Computed values

At the hybrid DFT (HSE06) level, NaNiCo3O8 in #12 shows a maximum magnitude of the atomic-sphere moment μ(Co) of 1.03 μ_B.
According to hybrid DFT (HSE06), a neutral vacant Zn site (site 3 of 3) in Zn6S2Se3Te in #115 (24-atom host supercell) (remark: doubtful) has a net magnetic moment of the simulation cell (spin only) of 0.249 μ_B and a largest atomic spin magnetic moment of 0.108 μ_B.
According to r2SCAN+U, CaVF4 in I41md has a V/N of 14.1 Å^3/atom.
According to hybrid DFT (HSE06), C on N's site in MgGeN2 in Cm (site 2a at 0.2 0 0.09) has a (0/-1) CTL above the VBM of 1.17 eV and a (0/-1) CTL below the CBM of 1.59 eV.